First-principles data

| crystal | symmetry | case | theory | remark | surface energy [J/m²] |
|---|---|---|---|---|---|
| Ca2Ge3O8 | C2/m | (31-1) surface, ending in 2 O over Ge | r2SCAN meta-GGA | - | 0.82 |
| orthorhombic BaZnGeSe4 | Ama2, #40 | (1 1 0) slab, 2 Se termination above BaZnGe | r2SCAN+rVV10 | - | 0.38 |
| hexagonal Li3WO4(OH) | P63mc, #186 | (20-21) slab | r2SCAN meta-GGA | - | 0.39 |
| ScNbO4 | C2/c | (010) surface, 10.5 Å film | HSE06 hybrid DFT | doubtful: the cells may differ in a second way, such as a distortion that only some of them made, so their differences needn't come from the stated change | 0.95 |
| monoclinic Ag3Cd2ScSn12Te18 | P2/m, #10 | (0 0 1) slab | r2SCAN meta-GGA | - | 0.28 |
| orthorhombic ZnAsP | I212121, #24 | (1 1 2) slab | r2SCAN meta-GGA | - | 0.59 |
| Mg13TeS12 | C2/m | (001) surface | r2SCAN meta-GGA | may be polar | 1.09 |
| Mg2HfGa5 | I4/mmm | (100) surface, 6.0 Å film | r2SCAN meta-GGA | - | 1.03 |
| SrCaYRuO6 | P21 | (010) surface | r2SCAN meta-GGA | - | 1.34 |
| hexagonal Nb5Ge3C | P63/mcm, #193 | (11-21) slab | r2SCAN+rVV10 | - | 2.52 |
| trigonal FrK2H3 | P-3m1, #164 | (11-20) slab, 6.2 Å film | DFT (PBEsol) | - | 0.26 |
| rock-salt gallium nitride | Fm-3m, #225 | (1 0 0) slab, GaN termination above GaN | r2SCAN meta-GGA | - | 1.10 |
| trigonal Pb2SnS2Se | P-3m1, #164 | (11-20) slab, 8.4 Å film | DFT-LDA | doubtful: it includes the strain energy of another functional's geometry | 0.42 |
| CuCd2GaS4 | Cm | (010) surface, 5.8 Å film | r2SCAN meta-GGA | - | 0.41 |
| orthorhombic Pd3AuO4 | Cmmm, #65 | (2 0 1) slab | r2SCAN meta-GGA | - | 0.61 |
| Ag2In2TeSe3 | C2 | (001) surface | r2SCAN+rVV10 | - | 0.43 |
| tetragonal MgP2 | I4122, #98 | (1 1 0) slab | r2SCAN meta-GGA | - | 1.00 |
| rhombohedral ordered Cd0.6Zn0.4Se0.4Te0.6 | R3m, #160 | (11-20) slab, 8.7 Å film | HSE06 hybrid DFT | - | 0.25 |
| Ca3Al2N4 | P212121 | (011) surface, another cut | r2SCAN meta-GGA | - | 1.41 |
| Hf3CdB4 | P-6m2 | (0001) surface | r2SCAN meta-GGA | - | 1.51 |
| orthorhombic Ta3W | Immm, #71 | (1 1 4) slab | r2SCAN meta-GGA | - | 3.14 |
| trigonal copper monotelluride (CuTe) | P3m1, #156 | (10-10) slab | r2SCAN+rVV10 | - | 0.36 |
| Sr2PdIn2 | C2/m | (001) surface, 11.0 Å film | HSE06 hybrid DFT | doubtful: it includes the strain energy of another functional's geometry | 0.64 |
| Zr3NbN2 | Amm2 | (031) surface | DFT (PBEsol) | - | 2.29 |
| FeCo5Ge3 | P63/mcm | (10-10) surface | r2SCAN meta-GGA | - | 1.33 |
| cubic tellurium (Te) | Pm-3m, #221 | (0 0 1) slab, 9.5 Å film | SevenNet-0 (machine-learned potential) | doubtful: the cells may differ in a second way, such as a distortion that only some of them made, so their differences needn't come from the stated change | 0.07 |
| tetragonal ordered AlSb0.5As0.5 | I-42d, #122 | (2 1 1) slab | r2SCAN+rVV10 | - | 0.94 |
| tetragonal Nb2ZnAl5 | P4/mmm, #123 | (1 0 1) slab | r2SCAN meta-GGA | - | 2.04 |
| orthorhombic PdZn5 | Cmmm, #65 | (0 1 0) slab, 11.5 Å film | HSE06 hybrid DFT | doubtful: it includes the strain energy of another functional's geometry | 1.10 |
| monoclinic CoPd5Si2 | P21/m, #11 | (1 0 1) slab | r2SCAN meta-GGA | - | 1.54 |
| rhombohedral NaTi3VO3 | R3m, #160 | (0001) slab | r2SCAN+rVV10 | - | 1.07 |
| HfFe2Si2 | Pbcm | (100) surface, ending in Si over Fe | r2SCAN meta-GGA | - | 2.12 |